We ran r²SCAN+U on Na2CrSiO4(CO3) (P21/m) and found that its effective density of states for holes at room temperature is 1.3e+20 per cm³, its separation of the two highest valence bands in the VBM spin channel is 0.22 eV and its energy separation between the spin-up and spin-down valence-band maxima is 0.61 eV.

We ran r2SCAN on IrK2Cl4F2 (C2/m, #12) and found that its effective density of states for holes at room temperature is 8.8e+19 per cm³, its separation of the two highest valence bands in the VBM spin channel is 0.42 eV and its energy separation between the spin-up and spin-down valence-band maxima is 0.27 eV.

When TiFeBa2O6 (Fm-3m, #225) is calculated with r²SCAN+U, the effective density of states for holes at room temperature is 1.7e+20 per cm³, the separation of the two highest valence bands in the VBM spin channel is 0.00 eV and the energy separation between the spin-up and spin-down valence-band maxima is 0.11 eV.

We ran r²SCAN+rVV10 on Ba2CrS4 (Pnma) and found that its effective density of states for holes at room temperature is 3.8e+19 per cm³, its separation of the two highest valence bands in the VBM spin channel is 0.00 eV and its energy separation between the spin-up and spin-down valence-band maxima is 0.98 eV.

When CoYCsBr6 (C2, #5) is calculated with r²SCAN+U+rVV10, the effective density of states for holes at room temperature is 2.4e+20 per cm³, the separation of the two highest valence bands in the VBM spin channel is 0.01 eV and the energy separation between the spin-up and spin-down valence-band maxima is 0.12 eV.